First-principles data

| Compound | Space group | System | Method | Remark | Result |
|---|---|---|---|---|---|
| brannerite-type CdV2O6 | C2/m | interstitial V | r2SCAN with HSE06 band edges | further charges may be stable | zero phonon line (hole capture at charge +3) 1.98 eV; relaxation energy (hole capture at charge +3) 0.75 eV; mean phonon energy (hole capture at charge +3) 72 meV; lower bound on the Huang Rhys factor (hole capture at charge +3) 10.4; classical barrier to nonradiative capture (hole capture at charge +3) 0.50 eV; emission peak if radiative (hole capture at charge +3) 1.23 eV |
| AlN | P42/mnm | Be on Al's site | r2SCAN with HSE06 band edges | further charges may be stable | zero phonon line (electron capture at charge 0) 3.66 eV; relaxation energy (electron capture at charge 0) 1.03 eV; mean phonon energy (electron capture at charge 0) 67 meV; lower bound on the Huang Rhys factor (electron capture at charge 0) 15.4; classical barrier to nonradiative capture (electron capture at charge 0) 1.67 eV; emission peak if radiative (electron capture at charge 0) 2.63 eV |
| MgGeTeO6 | P-31c | antimony-for-tellurium substitution | r2SCAN with HSE06 band edges | further charges may be stable | zero phonon line (electron capture at charge 0) 3.01 eV; relaxation energy (electron capture at charge 0) 1.25 eV; mean phonon energy (electron capture at charge 0) 60 meV; lower bound on the Huang Rhys factor (electron capture at charge 0) 20.9; classical barrier to nonradiative capture (electron capture at charge 0) 0.62 eV; emission peak if radiative (electron capture at charge 0) 1.76 eV |
| B1 lead telluride | - | missing tellurium atom | r2SCAN+rVV10 with HSE06 band edges | further charges may be stable | zero phonon line (hole capture at charge 0) 0.61 eV; relaxation energy (hole capture at charge 0) 0.24 eV; mean phonon energy (hole capture at charge 0) 7 meV; lower bound on the Huang Rhys factor (hole capture at charge 0) 35.9; classical barrier to nonradiative capture (hole capture at charge 0) 0.14 eV; emission peak if radiative (hole capture at charge 0) 0.37 eV |
| triclinic magnesium pyroborate | - | carbon-for-oxygen substitution, Wyckoff position 2i (0.06, 0.86, 0.3) | r2SCAN with HSE06 band edges | further charges may be stable | zero phonon line (electron capture at charge 0) 4.04 eV; relaxation energy (electron capture at charge 0) 1.53 eV; mean phonon energy (electron capture at charge 0) 90 meV; classical barrier to nonradiative capture (electron capture at charge 0) 1.03 eV; emission peak if radiative (electron capture at charge 0) 2.51 eV; emission width at 300 K (electron capture at charge 0) 0.90 eV |
| Sr3GeO5 | P4/ncc | germanium interstitial | r2SCAN with HSE06 band edges | further charges may be stable | zero phonon line (hole capture at charge 0) 2.68 eV; relaxation energy (hole capture at charge 0) 1.51 eV; mean phonon energy (hole capture at charge 0) 40 meV; emission peak if radiative (hole capture at charge 0) 1.17 eV; emission width at 300 K (hole capture at charge 0) 0.72 eV |
| Hg2P2O7·2H2O | P-1 | hydrogen interstitial | r2SCAN with HSE06 band edges | - | zero phonon line (hole capture at charge -1) 2.78 eV; relaxation energy (hole capture at charge -1) 2.03 eV |
| BaAl2(P2O7)2 | P-1 | fluorine-for-oxygen substitution, Wyckoff position 2i (0.23, 0.64, 0.98) | r2SCAN with HSE06 band edges | - | zero phonon line (electron capture at charge 0) 3.78 eV; relaxation energy (electron capture at charge 0) 2.10 eV; mean phonon energy (electron capture at charge 0) 84 meV; classical barrier to nonradiative capture (electron capture at charge 0) 0.34 eV; emission peak if radiative (electron capture at charge 0) 1.68 eV; emission width at 300 K (electron capture at charge 0) 1.03 eV |
| double perovskite strontium magnesium molybdate | I4/m | missing oxygen atom, 8h site at (0.22, 0.29, 0) | r2SCAN with HSE06 band edges | further charges may be stable | zero phonon line (hole capture at charge +1) 2.56 eV; relaxation energy (hole capture at charge +1) 0.82 eV; mean phonon energy (hole capture at charge +1) 78 meV; lower bound on the Huang Rhys factor (hole capture at charge +1) 10.5; classical barrier to nonradiative capture (hole capture at charge +1) 0.92 eV; emission peak if radiative (hole capture at charge +1) 1.74 eV |
| Sr3B6O11F2 | P2_1 | sulfur-for-fluorine substitution, Wyckoff position 2a (0.37, 0.92, 0.39) | r2SCAN with HSE06 band edges | - | zero phonon line (electron capture at charge 0) 4.34 eV; relaxation energy (electron capture at charge 0) 1.26 eV; mean phonon energy (electron capture at charge 0) 55 meV; lower bound on the Huang Rhys factor (electron capture at charge 0) 22.7; classical barrier to nonradiative capture (electron capture at charge 0) 1.90 eV; emission peak if radiative (electron capture at charge 0) 3.09 eV |
| dicalcium aluminate | Ima2 | calcium-on-aluminum antisite, Wyckoff position 4a (0, 0, 0.49) | HSE06 hybrid DFT | further charges may be stable | zero phonon line (electron capture at charge 0) 4.74 eV; relaxation energy (electron capture at charge 0) 1.64 eV; mean phonon energy (electron capture at charge 0) 67 meV; lower bound on the Huang Rhys factor (electron capture at charge 0) 24.4; classical barrier to nonradiative capture (electron capture at charge 0) 1.46 eV; emission peak if radiative (electron capture at charge 0) 3.10 eV |
| silver zinc phosphate | P2_1/c | lithium-for-zinc substitution | r2SCAN with HSE06 band edges | further charges may be stable | zero phonon line (electron capture at charge 0) 2.20 eV; relaxation energy (electron capture at charge 0) 1.01 eV; mean phonon energy (electron capture at charge 0) 70 meV; classical barrier to nonradiative capture (electron capture at charge 0) 0.35 eV; emission peak if radiative (electron capture at charge 0) 1.18 eV; emission width at 300 K (electron capture at charge 0) 0.67 eV |